Formula  Symmetry  Functional  Result
V$_2$Cu$_2$O$_6$Te  C2/m  PBE+U  unit cell volume 313.1 Å³; number of atoms in the cell 22
PtSeTe  P21/m  PET-OMAD-S (machine-learned potential)  volume of the unit cell (Z = 2) 133.5 Å³
Pd$_3$Gd$_6$Sr  P6$_3$mc  r2SCAN  volume of the unit cell 572.0 Å³; number of atoms in the cell 20; volume per atom 28.60 Å³
Cs4SnTeS3  Cc  MACE-MPA-0 (machine-learned potential)  unit cell volume (36 atoms) 1664 Å³; volume per atom 46.22 Å³
BeOs$_2$V$_4$Si  Pm  r2SCAN  cell volume 100.1 Å³; number of formula units Z 1
Sc$_2$BiO$_5$  P1  r2SCAN+rVV10  cell volume (64 atoms) 822.4 Å³
GeSi$_7$  P$\bar{4}$3m  GFN1-xTB (tight binding)  unit cell volume 178.3 Å³; number of atoms in the cell 8
ThNi2Al  P63/mmc  r2SCAN  volume of the unit cell 139.6 Å³; number of formula units Z 2
SnSiO$_4$  Pc  PBEsol  conventional cell volume 207.4 Å³; number of formula units Z 2
spinel In$_2$NiO$_4$  -  PBEsol  unit cell volume (Z = 8) 704.8 Å³
Cu  -  optB88-vdW  unit cell volume 48.78 Å³; number of atoms in the cell 4
In$_4$AuCu  P4/mmm  PET-OMat-S (machine-learned potential)  conventional cell volume (Z = 1) 139.5 Å³